First-principles data

Within r2SCAN with HSE06 band edges, a Na-on-Ag antisite (NaAg) in orthorhombic sodium silver zinc fluoride (NaAgZnF<sub>4</sub>) (space group #74) (in the growth that favours it most) (remark: Its formation energy is below zero at every Fermi level, so either the crystal takes up this defect in bulk, or a competing phase that would limit it isn't listed) is found to have an energy of formation for net charge 0 with the electron chemical potential at the VBM of -0.14 eV.
Si vacancy in SrMgSi (space group Pnma) (in the growth that favours it most) was studied in r2SCAN with HSE06 band edges (remark: further charges may be stable), where its energy of formation for net charge +2 with the electron chemical potential at the VBM equals 0.79 eV and its energy of formation for net charge +1 with the electron chemical potential at the VBM equals 0.99 eV.
Within r2SCAN with HSE06 band edges, an Al-for-Si substitution (AlSi) in N-wollastonite (NO<sub>2</sub>SiY) (space group #15) (site 8f at 0.2 0.21 0.12, in the growth that favours it most) (remark: further charges may be stable; By its imaginary polar vibration the perfect crystal would distort at 0 K, and these numbers are for the undistorted form) is found to have an energy of formation for net charge 0 with the electron chemical potential at the VBM of 3.06 eV and an energy of formation for net charge -1 with the electron chemical potential at the VBM of 4.12 eV.
An In-on-S antisite (InS) in rhombohedral diindium trisulfide (space group #167) (in the growth that favours it most) was studied in r2SCAN with HSE06 band edges, where its energy of formation for net charge +3 with the electron chemical potential at the VBM equals -2.19 eV.
An Al-for-Ge substitution (AlGe) in tetragonal As<sub>4</sub>GeHg<sub>2</sub>Si (space group #82) (in the growth that favours it most) was studied in r2SCAN+rVV10 with HSE06 band edges, where its energy of formation for net charge 0 with the electron chemical potential at the VBM equals 0.37 eV and its energy of formation for net charge -1 with the electron chemical potential at the VBM equals 0.41 eV.
O vacancy in BiMgVO5 (space group P21/c) (site 4e at 0.24 0.03 0.98, in the growth that favours it most) was studied in r2SCAN with HSE06 band edges (remark: further charges may be stable), where its energy of formation for net charge +2 with the electron chemical potential at the VBM equals -3.38 eV, its energy of formation for net charge +1 with the electron chemical potential at the VBM equals -0.59 eV and its energy of formation for net charge 0 with the electron chemical potential at the VBM equals 2.02 eV.
Within r2SCAN+rVV10 with HSE06 band edges, interstitial Al in ZnAl2Te4 (space group I-4) (in the growth that favours it most) is found to have an energy of formation for net charge +1 with the electron chemical potential at the VBM of 0.88 eV, an energy of formation for net charge 0 with the electron chemical potential at the VBM of 3.11 eV and an energy of formation for net charge -1 with the electron chemical potential at the VBM of 5.34 eV.
Within r2SCAN with HSE06 band edges, Zn at an interstitial site (Zn<sub>i</sub>) in hafnon (hafnium(IV) silicate) (in the growth that favours it most) (remark: further charges may be stable) is found to have an energy of formation for net charge +2 with the electron chemical potential at the VBM of -3.85 eV, an energy of formation for net charge +1 with the electron chemical potential at the VBM of 1.60 eV and an energy of formation for net charge 0 with the electron chemical potential at the VBM of 6.74 eV.
A missing Cu atom (VCu) in orthorhombic Cu<sub>2</sub>GeS<sub>2</sub>Se<sub>2</sub>Zn (space group #31) (in the growth that favours it most) was studied in r2SCAN with HSE06 band edges, where its energy of formation for net charge 0 with the electron chemical potential at the VBM equals 0.88 eV and its energy of formation for net charge -1 with the electron chemical potential at the VBM equals 0.94 eV.
A Sn-for-Bi substitution (SnBi) in monoclinic BIT (site 2a at 0.45 0.25 0.74, in the growth that favours it most) was studied in r2SCAN with HSE06 band edges, where its energy of formation for net charge +1 with the electron chemical potential at the VBM equals -1.10 eV, its energy of formation for net charge 0 with the electron chemical potential at the VBM equals 1.76 eV and its energy of formation for net charge -1 with the electron chemical potential at the VBM equals 3.76 eV.
Interstitial Li in α-Al2O3 (space group R-3c) (in the growth that favours it most) was studied in r2SCAN with HSE06 band edges, where its energy of formation for net charge +1 with the electron chemical potential at the VBM equals -2.80 eV and its energy of formation for net charge 0 with the electron chemical potential at the VBM equals 5.24 eV.
Within r2SCAN with HSE06 band edges, a Mn-for-Be substitution (MnBe) in tetragonal strontium beryllium nitride (SrBe<sub>2</sub>N<sub>2</sub>) (space group #140) (in the growth that favours it most) (remark: further charges may be stable) is found to have an energy of formation for net charge 0 with the electron chemical potential at the VBM of 1.82 eV and an energy of formation for net charge -1 with the electron chemical potential at the VBM of 4.90 eV.
Within r2SCAN with HSE06 band edges, a native Ca interstitial (Ca<sub>i</sub>) in orthorhombic dicalcium silicide (in the growth that favours it most) (remark: further charges may be stable) is found to have an energy of formation for net charge +2 with the electron chemical potential at the VBM of 1.46 eV, an energy of formation for net charge +1 with the electron chemical potential at the VBM of 2.14 eV and an energy of formation for net charge 0 with the electron chemical potential at the VBM of 2.85 eV.
Within r2SCAN+rVV10 with HSE06 band edges, a Cl-for-S substitution (ClS) in monoclinic InP<sub>3</sub>Rb<sub>6</sub>S<sub>14</sub> (space group #15) (site 8f at 0.07 0.05 0.35, in the growth that favours it most) is found to have an energy of formation for net charge +1 with the electron chemical potential at the VBM of -0.06 eV, an energy of formation for net charge 0 with the electron chemical potential at the VBM of 1.53 eV and an energy of formation for net charge -1 with the electron chemical potential at the VBM of 3.25 eV.
A Se-for-Te substitution (SeTe) in monoclinic bismuth gallium telluride (BiGaTe) (space group #8) (site 2a at 0.78 0 0.21, in the growth that favours it most) was studied in r2SCAN+rVV10 with HSE06 band edges, where its energy of formation for net charge 0 with the electron chemical potential at the VBM equals 0.07 eV.
A missing Cu atom (VCu) in stannite CdCu<sub>2</sub>GeTe<sub>4</sub> (in the growth that favours it most) was studied in r2SCAN+rVV10 with HSE06 band edges, where its energy of formation for net charge 0 with the electron chemical potential at the VBM equals 0.29 eV and its energy of formation for net charge -1 with the electron chemical potential at the VBM equals 0.33 eV.